At the DFT (r2SCAN) level, rhombohedral Ni$_2$PtSn$_4$ (R$\bar{3}$m) shows a G of 52 GPa and a Young's modulus of 135 GPa.
At the DFT (r2SCAN) level, rhombohedral ScBe$_3$As$_3$ (R$\bar{3}$) shows a magnitude of the Be quadrupole coupling constant of 0.163 MHz, a max. NQR freq. (Be) of 0.082 MHz, a principal EFG component V$_{zz}$ at the As site of -2.35 ×10²¹ V/m², a η$_Q$(As) of 0.37, a magnitude of the As quadrupole coupling constant of 17.7 MHz and a max. NQR freq. (As) of 9.02 MHz.
According to DFT (r2SCAN), tetragonal Cu$_5$S$_4$ (I$\bar{4}$2m) has a λ⟨ω²⟩ (r2SCAN, with any SOC correction) of 157 meV² and an electron-phonon-coupling-weighted log-average phonon energy of 15.8 meV.
At the DFT (LDA) level, Ag replacing Sr (Ag$_\text{Sr}$) in cubic ordered Sr$_{0.25}$Ca$_{0.75}$O (Pm$\bar{3}$m) (1 in 4) shows a total spin moment m$_s$ of the cell of 1 μ_B and a maximum site-projected spin moment of 0.324 μ_B.
At the DFT (r2SCAN) level, orthorhombic Hf$_2$ZrIr$_2$CuAl$_3$ (Amm2) shows a principal EFG component V$_{zz}$ at the Zr site of 8.02 ×10²¹ V/m² and a η$_Q$(Zr) of 0.10.
At the DFT (r2SCAN) level, tetragonal BaLaCo$_4$P$_4$ (P4/mmm) shows a N(E$_F$) of 0.46 per eV per atom.
According to r2SCAN+U, cubic K$_4$MnNp$_3$O$_{12}$ (Im$\bar{3}$m) has a 3p-projected electron count per K site in the occupied bands of 6.0, an occupied K 3p band centre relative to the VBM of -11.93 eV, a 3d-projected electron count per Mn site in the occupied bands of 5.1, an occupied Mn 3d band centre relative to the VBM of -2.18 eV, a 6d-projected electron count per Np site in the occupied bands of 1.7 and an occupied Np 6d band centre relative to the VBM of -3.40 eV.
According to DFT (r2SCAN), rhombohedral Lu$_6$UO$_{12}$ (at 600 K) has a 50% thermal conductivity accumulation frequency of 42 cm^-1 and a 90% thermal conductivity accumulation frequency of 156 cm^-1.